Within HSE06, TaPd₆Bi [P4/mmm] is found to have a unit-cell volume (Z = 1) of 129.5 Å³.
CdPdCl₄ [P2₁/c] was studied in r2SCAN+rVV10, where its unit-cell volume (12 atoms) equals 279.5 Å³.
WC-type TaC [P-6m2] was studied in PBEsol, where its unit-cell volume equals 22.68 Å³ and its number of atoms in the cell equals 2.
Within PBEsol, InAlN₂ [P3m1] is found to have a unit-cell volume (12 atoms) of 155.0 Å³.
α-MnTe [P63/mmc] was studied in r²SCAN, where its unit-cell volume (4 atoms) equals 97.88 Å³.
Ta₂Nb₂CN [P3m1] was studied in PET-OMAD-S (machine-learned potential), where its unit-cell volume equals 80.80 Å³ and its number of formula units Z equals 1.
K7(P6O18)(NO3)·H2O [P1] was studied in r²SCAN, where its unit-cell volume equals 556.7 Å³ and its number of formula units Z equals 1.
IrPtSi₂ [P2₁/m] was studied in PBE, where its unit-cell volume (Z = 2) equals 119.3 Å³.
Within PET-OMAD-S (machine-learned potential), NiAl [C2/m] is found to have a unit-cell volume (Z = 4) of 95.65 Å³.
Li₂TiN₂ [P4₂/nnm] was studied in HSE06, where its unit-cell volume (10 atoms) equals 95.30 Å³.
Within PBE, LaNi₂P₂ [I4/mmm] is found to have a unit-cell volume of 155.6 Å³ and a number of formula units Z of 2.
Mg3CdO4 [Pm-3m] was studied in r²SCAN, where its unit-cell volume equals 84.76 Å³, its number of formula units Z equals 1 and its volume per atom equals 10.60 Å³.
Within r²SCAN, TlCdBr₃ [Pnma] is found to have a unit-cell volume of 612.2 Å³ and a number of atoms in the cell of 20.
Within r²SCAN, Ag₂AlGaTe₄ [I4̄] is found to have a unit-cell volume of 491.5 Å³ and a number of formula units Z of 2.
Within PBE, zirconium(IV) silicate [F4̄3m] is found to have a unit-cell volume (24 atoms) of 569.9 Å³.
face-centered cubic palladium was studied in PBE, where its unit-cell volume (4 atoms) equals 61.11 Å³.
MnZn [P4/mmm] was studied in TPSS, where its unit-cell volume (Z = 1) equals 25.70 Å³.
Within PBEsol, PtMg2 [Fm-3m] is found to have a unit-cell volume of 240.4 Å³ and a number of formula units Z of 4.
Within PBE, Cs₂HgO₂ [I4/mmm] is found to have a unit-cell volume (Z = 2) of 300.2 Å³.
Ag4Zn [C2/m] was studied in MACE-MPA-0 (machine-learned potential), where its unit-cell volume equals 173.6 Å³ and its number of atoms in the cell equals 10.
TaRh [R3̄m] was studied in r²SCAN, where its unit-cell volume (hexagonal axes, Z = 3) equals 95.07 Å³.
Within PBE, TiTaRe₂ [P4mm] is found to have a unit-cell volume of 63.44 Å³ and a number of formula units Z of 1.
Within LDA, InGa3Al2N6 [C222] is found to have a unit-cell volume of 275.2 Å³, a number of formula units Z of 2 and a volume per atom of 11.47 Å³.
Within r2SCAN+rVV10, Tl₃PaPu₂Se₆ [C2/m] is found to have a unit-cell volume of 719.8 Å³ and a number of atoms in the cell of 24.